Simulation summary

Calculations on β-ThAs2 with r2SCAN yield a formation energy relative to the convex hull of 14 meV per atom, an energy of cohesion of 5.10 eV per atom, a DOS at the Fermi level of 0.30 per eV per atom, an unrenormalised electronic heat capacity coefficient of 2.10 mJ/(mol K²), a theoretical density of 8.73 g cm⁻³ and a spin-orbit-corrected formation energy per atom of -1.210 eV per atom.
Calculations on CrVO4-type VPO4 with r2SCAN+U yield an isochoric molar heat capacity at 50 K of 7.2 J/(mol K), an isochoric molar heat capacity at 100 K of 30.0 J/(mol K), an isochoric molar heat capacity at 200 K of 70.2 J/(mol K), an isochoric molar heat capacity at 298 K of 94.8 J/(mol K), an isochoric molar heat capacity at 600 K of 129.0 J/(mol K) and an isochoric molar heat capacity at 1000 K of 141.0 J/(mol K).
With r2SCAN+rVV10, harmonic, we obtain for Rb2PbAc6SnTe6 (space group Fm-3m) an ω_upper/ω_lower of the lowest phonon gap (r2SCAN, 1 if none) of 1, a ZPVE (r²SCAN) of 15.8 meV per atom and a S_vib(298 K, r2SCAN) of 784 J/(mol K).
With PBEsol+DMFT, we obtain for Cu2AuGaSe4 (space group I-42m) (+1% biaxial strain in the (100) plane) an electronic specific heat coefficient Cel/T of 14.648 mJ/(mol K²).
Calculations on Mg2Rh4AlSi (space group P4/mmm) with PBEsol+DMFT yield an electronic specific heat coefficient Cel/T of 3.456 mJ/(mol K²).
With r2SCAN, we obtain for Hf6PtSe2 (space group P-62m) a formation energy relative to the convex hull of 150 meV per atom, an energy of cohesion of 6.19 eV per atom, a DOS at the Fermi level of 0.43 per eV per atom, an unrenormalised electronic heat capacity coefficient of 9.00 mJ/(mol K²), a theoretical density of 13.5 g cm⁻³ and a spin-orbit-corrected formation energy per atom of -0.757 eV per atom.
Calculations on ScTe2 (space group Immm) with r2SCAN+rVV10 yield a formation energy relative to the convex hull of 56 meV per atom, an energy of cohesion of 4.22 eV per atom, a DOS at the Fermi level of 0.28 per eV per atom, an unrenormalised electronic heat capacity coefficient of 1.98 mJ/(mol K²), a theoretical density of 6.15 g cm⁻³ and a spin-orbit-corrected formation energy per atom of -1.144 eV per atom.
With r2SCAN, we obtain for BaRh2In9 (space group P6/mmm) a formation energy relative to the convex hull of 1 meV per atom, an energy of cohesion of 3.33 eV per atom, a DOS at the Fermi level of 0.17 per eV per atom, an unrenormalised electronic heat capacity coefficient of 4.8 mJ/(mol K²) and a theoretical density of 7.73 g cm⁻³.
With r2SCAN, we obtain for Mg2Sb (space group I4/mmm) a formation energy relative to the convex hull of 75 meV per atom, an energy of cohesion of 2.35 eV per atom, a DOS at the Fermi level of 0.20 per eV per atom, an unrenormalised electronic heat capacity coefficient of 1.41 mJ/(mol K²), a theoretical density of 4.03 g cm⁻³ and a spin-orbit-corrected formation energy per atom of -0.356 eV per atom.
Calculations on Sr2AgAu4Ga3 (space group P-4m2) with r2SCAN yield a formation energy relative to the convex hull of 23 meV per atom, an energy of cohesion of 3.44 eV per atom, a DOS at the Fermi level of 0.40 per eV per atom, an unrenormalised electronic heat capacity coefficient of 9.5 mJ/(mol K²), a theoretical density of 9.74 g cm⁻³ and a spin-orbit-corrected formation energy per atom of -0.587 eV per atom.
With r2SCAN, we obtain for La3Pt7Ga4 (space group C2/m) a formation energy relative to the convex hull of 26 meV per atom, an energy of cohesion of 5.54 eV per atom, a DOS at the Fermi level of 0.38 per eV per atom, an unrenormalised electronic heat capacity coefficient of 12.3 mJ/(mol K²), a theoretical density of 12.68 g cm⁻³ and a spin-orbit-corrected formation energy per atom of -1.021 eV per atom.
Calculations on Na3Ca3AlP4 (space group P63mc) with r2SCAN yield an isochoric molar heat capacity at 50 K of 59 J/(mol K), an isochoric molar heat capacity at 100 K of 152 J/(mol K), an isochoric molar heat capacity at 200 K of 229 J/(mol K), an isochoric molar heat capacity at 298 K of 252 J/(mol K), an isochoric molar heat capacity at 600 K of 268 J/(mol K) and an isochoric molar heat capacity at 1000 K of 272 J/(mol K).
Calculations on LaFe9Al4 (space group I4/mcm) with r2SCAN yield a formation energy relative to the convex hull of 55 meV per atom, an energy of cohesion of 4.48 eV per atom, a DOS at the Fermi level of 0.64 per eV per atom, an unrenormalised electronic heat capacity coefficient of 21.0 mJ/(mol K²) and a theoretical density of 6.14 g cm⁻³.
With PBEsol+DMFT, we obtain for L12 Pd3Sn (space group Pm-3m) an electronic specific heat coefficient Cel/T of 1.532 mJ/(mol K²).
With r2SCAN, we obtain for Ca3Ni2Si3 (space group Cmcm) a formation energy relative to the convex hull of 79 meV per atom, an energy of cohesion of 4.23 eV per atom, a DOS at the Fermi level of 0.58 per eV per atom, an unrenormalised electronic heat capacity coefficient of 10.96 mJ/(mol K²) and a theoretical density of 3.45 g cm⁻³.
Calculations on ZnGa2Al9 (space group P4/mmm) with r2SCAN yield a formation energy relative to the convex hull of 52 meV per atom, an energy of cohesion of 3.24 eV per atom, a DOS at the Fermi level of 0.34 per eV per atom, an unrenormalised electronic heat capacity coefficient of 9.6 mJ/(mol K²) and a theoretical density of 3.88 g cm⁻³.